Calculated properties

gadolinium rhodium silicide (GdRh2Si2) (I4/mmm)
functional: optB86b-vdW
unit-cell volume (10 atoms): 164.3 Å³

Li-Pd-Ag-Al compound LiPd4AgAl2 (R-3m)
functional: PET-OMat-S (machine-learned potential)
volume of the unit cell (hexagonal axes, Z = 3): 351.6 Å³

AgCl (R3m)
functional: PBEsol
volume of the conventional unit cell (hexagonal axes): 458.8 Å³
number of atoms in the cell: 18

tantalum germanide (TaGe) (F-43m)
functional: PW91
unit cell volume: 200.5 Å³
number of atoms in the cell: 8

copper tungsten selenide (CuW3Se6) (Cmc21)
functional: r2SCAN
conventional cell volume (40 atoms): 809.6 Å³
volume per atom: 20.24 Å³

Sc2CO (Fd-3m)
functional: r2SCAN
unit cell volume: 768.6 Å³
number of atoms in the cell: 64

C8H11N3O6S (P-1)
functional: r²SCAN+rVV10
volume of the conventional unit cell: 550.4 Å³
number of formula units Z: 2

AcCuOTe (P4/nmm)
functional: HISS
cell volume (Z = 2): 175.4 Å³

CuAg3Cd2Ge2Se4Te4 (P1)
functional: PET-MAD-S 1.6+D3(BJ) (machine-learned potential)
unit-cell volume: 443.2 Å³
number of formula units Z: 1

Sn2GeZnO4 (Pm)
functional: rVV10
unit cell volume: 145.5 Å³
number of atoms in the cell: 8

titanium zirconium vanadium carbide (TiZrVC2) (R3m)
functional: PBEsol
conventional cell volume (hexagonal axes): 183.5 Å³
number of atoms in the cell: 15
volume per atom: 12.23 Å³

yttrium cobalt copper oxide (Y2CoCuO6) (R-3)
functional: PET-OMat-S (machine-learned potential)
conventional cell volume (hexagonal axes, 30 atoms): 324.5 Å³
volume per atom: 10.82 Å³

CdBi2PbO6 (R3)
functional: HSE06
unit cell volume (hexagonal axes): 463.5 Å³
number of formula units Z: 3
volume per atom: 15.45 Å³

PoSe3 (Im-3m)
functional: PET-MAD-S 1.6 (machine-learned potential)
unit-cell volume (8 atoms): 207.9 Å³

yttrium aluminum oxide (YAlO3) (R32)
functional: LDA
cell volume (hexagonal axes, Z = 6): 331.9 Å³
volume per atom: 11.06 Å³

Ta-Mn-Fe compound TaMn2Fe6 (Cmc21)
functional: r2SCAN
conventional cell volume (Z = 8): 936.7 Å³

Ta-W-Mo compound Ta2WMo (P4/mmm)
functional: PBEsol
volume of the unit cell: 65.61 Å³
number of formula units Z: 1

Cd4Hg2S4TeSe (P1)
functional: PBEsol
remark: doubtful: it relaxed to a cell whose proportions differ from the given one's by over 8%
unit cell volume: 322.4 Å³
number of atoms in the cell: 12

Ca4Sb3 (Pbam)
functional: r²SCAN+rVV10
unit-cell volume: 1704 Å³
number of formula units Z: 8

As2SSe2 (R-3m)
functional: PBEsol+D3(BJ)
unit cell volume (hexagonal axes, 15 atoms): 314.9 Å³
volume per atom: 20.99 Å³

SnCF8 (P-42m)
functional: r²SCAN+rVV10
conventional cell volume (10 atoms): 115.0 Å³

KAlSiO4 (I-4)
functional: HSE06
volume of the unit cell: 217.2 Å³
number of formula units Z: 2

ordered Pd2Sb0.5P0.5 (Cmc21)
functional: r2SCAN
conventional cell volume: 391.0 Å³
number of atoms in the cell: 24

gold ruthenium molybdenum oxide (Au2RuMoO6) (Pm)
functional: r2SCAN
cell volume: 314.0 Å³
number of formula units Z: 2